L10 FeNi (P4/mmm) | GGA-PBEsol | magnetic moment: 3.14 μB per formula unit